[DFT-r2SCAN] La2Ni5B4 in C2/m: number of electrons in occupied 2p states per B atom = 2.7, occupied B 2p band centre relative to EF = -4.34 eV
[DFT-r2SCAN] Sr3Ag4Ga4 in Immm: ρ = 6.07 g/cc, formation energy with respect to competing phases = 55 meV per atom, E_coh = 2.93 eV per atom, total DOS at the Fermi energy = 0.53 per eV per atom
[PET-MAD-S 1.6 (machine-learned potential)] NaBrF2 in P63/mmc (remark: doubtful: the cell is unstable against strain in DFT): second-order elastic constant C11 = 38.92 GPa, second-order elastic constant C12 = 14.01 GPa, second-order elastic constant C13 = 22.92 GPa, second-order elastic constant C33 = 81.32 GPa, second-order elastic constant C44 = -8.94 GPa
[DFT-PBEsol] Cd3SbBr2Cl in Pm: calculated E_gap = 0.55 eV
[DFT-r2SCAN] Zr5Si2Se2 in Cmce: average net Bader charge per Zr atom = 1.28 e, average net Bader charge per Si atom = -1.73 e, average net Bader charge per Se atom = -1.48 e
[DFT-r2SCAN] RbGdP4O12 in P21/c: net magnetic moment μ = 0.39 μB per atom
[DFT-r2SCAN] Nd(ClO4)3 in P63/m: √⟨u_c²⟩ of Nd at 298 K = 0.085 angstrom, root-mean-square displacement of neodymium perpendicular to the c axis at 298 K = 0.108 angstrom, √⟨u_c²⟩ of Cl at 298 K = 0.097 angstrom, root-mean-square displacement of chlorine perpendicular to the c axis at 298 K = 0.110 angstrom, √⟨u_c²⟩ of O at 298 K = 0.161 angstrom, root-mean-square displacement of oxygen perpendicular to the c axis at 298 K = 0.155 angstrom
[RS-DDH] Cs2ZnP2Se6 in P-1, As substituting for Se (site 1 of 6), 1 in 24: net spin magnetization integrated over the cell = 1 Bohr magnetons, largest local magnetic moment (spin contribution) = 0.268 Bohr magnetons
[r2SCAN+rVV10 shifted to the HSE06 gap] PdAsS in Pbcn: calculated absorption onset relative to the band gap = 0.28 eV, direct-transition absorption onset at α = 10 × 10⁴ cm⁻¹ = 2.08 eV, coefficient of direct absorption for 589 nm light = 10 per μm, ideal solar cell efficiency for a 0.5 μm thick absorber with direct absorption only = 23.7 %
[DFT-PBEsol] InMnGaF6 in P312, +1.5% biaxial strain in the (0001) plane (remark: without LO-TO splitting): highest-frequency Γ mode without LO–TO splitting = 481 cm⁻¹
[DFT-HSE06] monoclinic Ga2S3, F substituting for S, on the 4a site, fractional coordinates 0.2, 0.09, 0.63: charge-state transition level (+/-) referenced to the VBM = 1.96 eV, charge-state transition level (+/-) under the CBM = 0.98 eV
[r2SCAN+DMFT at 600 K, paramagnetic] Cu6SnO8 in Fm-3m: largest DMFT instantaneous on-site magnetic moment (z component) = 0.91 Bohr magnetons, largest PM-state long-lived site magnetic moment along one axis calculated with DMFT = 0.79 Bohr magnetons
[DFT-r2SCAN] KTl2NpF8 in I-4m2: average electron effective mass = 14.00 m_0
[DFT-r2SCAN] GaAl7N8 in Cm, self-trapped electron (remark: no self-trapped carrier was found): polaron stabilization energy = 0.00 eV
[DFT-r2SCAN] Y3Au2Al7 in Cmmm (remark: metallic, and in good metals electrons carry most of the heat): Pugh's ratio B/G = 1.54, longitudinal sound velocity = 5.39 km/s, shear sound velocity = 3.18 km/s, average acoustic velocity = 3.52 km/s, Debye characteristic temperature = 385 K, minimum lattice thermal conductivity κ_min = 0.88 W/m-K
[r2SCAN+rVV10] NiScSe in P4/nmm: average volume per atom = 17.5 Å^3/atom
[r2SCAN+rVV10] Co3IrTe8 in C2/m (remark: metallic, and in good metals electrons carry most of the heat): Pugh's ratio B/G = 2.17, longitudinal sound velocity = 3.28 km/s, shear sound velocity = 1.75 km/s, average acoustic velocity = 1.96 km/s, Debye characteristic temperature = 205 K, minimum lattice thermal conductivity κ_min = 0.47 W/m-K
[PBEsol+DMFT] ZrTiAu in I4mm: largest screened d-shell local moment in the paramagnetic phase = 0.088 Bohr magnetons, largest instantaneous d-electron local moment = 1.642 Bohr magnetons, quasiparticle mass enhancement factor m*/mb = 1.081
[r2SCAN+rVV10] Hg2PaCl5 in I4/mmm: occupied Cl 3p band centre relative to EF = -3.95 eV
[DFT-r2SCAN] Zr3Zn4Al2 in C2/m: R(450 nm) = 41 %, R(550 nm) = 47 %, R(633 nm) = 50 %, R(650 nm) = 50 %
[DFT-r2SCAN] HfVP in Pnma: average net Bader charge per Hf atom = 1.37 e, average net Bader charge per V atom = 0.57 e, average net Bader charge per P atom = -1.95 e
[DFT-r2SCAN] BaYSn3 in Cmcm: average interband ε₂ between 800 and 2500 nm = 23
[r2SCAN+rVV10] La2SeS2 in Cmc21: bandgap pressure coefficient αP = -31.6 meV/GPa, calculated dE_g/d ln V = 2.29 eV, calculated logarithmic volume derivative of the minimum direct bandgap = 2.42 eV, inverse volume compressibility = 72.4 GPa
[DFT-HSE06] K3ErSi3O8(OH)2 in Pnma, Zr substituting for Er (remark: further charges may be stable; 4f levels left out): charge-state transition level (+/0) referenced to the VBM = 5.89 eV, charge-state transition level (+/0) under the CBM = 0.64 eV